DFT results

Sr2Au3Ag4 (Fmmm, #69) by HSE06 -> unit cell volume (36 atoms) 798.7 Å³
MnAl6Pb2 (P-62m, #189) by WC -> unit cell volume (Z = 1) 173.3 Å³
BaCr(PO4)2 (C2/m, #12) by r2SCAN+U -> cell volume (24 atoms) 317.5 Å³, volume per atom 13.23 Å³
La2SrSnO6 (R-3, #148) by LDA -> volume of the unit cell (hexagonal axes) 450.7 Å³, number of atoms in the cell 30, volume per atom 15.02 Å³
InAl4PAs4 (Cm, #8) by GFN1-xTB (tight binding) -> volume of the unit cell 446.9 Å³, number of atoms in the cell 20
HgIn2S4 (Pmm2, #25) by r2SCAN -> unit cell volume (7 atoms) 183.6 Å³
Zn2SnGeO6 (R3, #146) by MACE-MPA-0 (machine-learned potential) -> conventional cell volume (hexagonal axes, 30 atoms) 324.4 Å³
Sc9Bi3CN2 (P-3m1, #164) by HSE06 -> cell volume (Z = 1) 273.6 Å³, volume per atom 18.24 Å³
Co3PtSi4 (R3, #146) by PET-OMat-S (machine-learned potential) -> unit cell volume (hexagonal axes) 283.5 Å³, number of atoms in the cell 24
BaAl2As2 (R-3m, #166) by MACE-MPA-0 (machine-learned potential) -> volume of the unit cell (hexagonal axes) 400.3 Å³, number of atoms in the cell 15, volume per atom 26.69 Å³
AlB2-type ZrB2 (P6/mmm) by PET-OMat (a learned potential that was trained on PBE), at its own relaxed structure and not DFT's -> conventional cell volume 30.90 Å³, number of atoms in the cell 3
YAl2BN4 (P2/m, #10) by PET-OMat-S (machine-learned potential) -> cell volume V (Z = 1) 78.53 Å³, volume per atom 9.816 Å³
GeSi5 (C222, #21) by Tersoff (force field) -> unit cell volume 490.5 Å³, number of formula units Z 4
HfAuIn (I4/mmm, #139) by r2SCAN -> volume of the unit cell 261.0 Å³, number of atoms in the cell 12
TlSrF3 (Pm-3m, #221) by SevenNet-l3i5 (machine-learned potential) -> cell volume V (5 atoms) 108.6 Å³, volume per atom 21.72 Å³
Si2O3(OH)2·2H2O (Fdd2, #43) by r2SCAN+rVV10 -> unit cell volume (120 atoms) 1350 Å³
α-NiAs2 by r2SCAN -> conventional cell volume 384.7 Å³, number of atoms in the cell 24
Fe6PtPd5 (P4/mmm) by EAM (force field) -> conventional cell volume (Z = 1) 159.1 Å³
wurtzite AlSb by PET-OMAD-S+D3(BJ) (machine-learned potential) -> unit cell volume 112.6 Å³, number of atoms in the cell 4
LuCuSi (P6_3/mmc, #194) by SOGGA -> unit cell volume (Z = 2) 100.5 Å³
HfTaN3 (R-3, #148) by r2SCANh -> cell volume V (hexagonal axes) 359.4 Å³, number of atoms in the cell 30
ordered Sn0.5Ge0.2Si0.3 (Imm2, #44) by GFN1-xTB (tight binding) -> unit cell volume (20 atoms) 552.3 Å³
Sr2ZnO3 (Immm, #71) by HSE06 -> conventional cell volume (12 atoms) 175.8 Å³
antifluorite Mg2Sn (Fm-3m, #225) by PBEsol -> conventional cell volume 306.4 Å³, number of atoms in the cell 12, volume per atom 25.53 Å³
Rb2NiO2 (I4/mmm, #139) by r2SCAN50 -> volume of the conventional unit cell (10 atoms) 222.8 Å³
EuRu2As2 (I4/mmm) by r2SCAN -> unit cell volume 188.0 Å³, number of atoms in the cell 10
BaSr4Zn2 (Cmmm, #65) by r2SCAN -> unit cell volume 591.6 Å³, number of atoms in the cell 14, volume per atom 42.26 Å³
BaCuGa2 (Cmcm, #63) by r2SCAN -> unit-cell volume (16 atoms) 365.3 Å³, volume per atom 22.83 Å³
AuZn (Pmma, #51) by HSE12 (remark: doubtful) -> cell volume V 63.28 Å³, number of formula units Z 2
TaIr2Co (Ama2, #40) by HSE06 -> unit cell volume 220.5 Å³, number of atoms in the cell 16
ScMoO2 (P-3, #147) by r2SCAN -> conventional cell volume (24 atoms) 285.8 Å³, volume per atom 11.91 Å³
Ta3Fe2Si (P-3m1, #164) by r2SCAN -> volume of the unit cell 89.10 Å³, number of formula units Z 1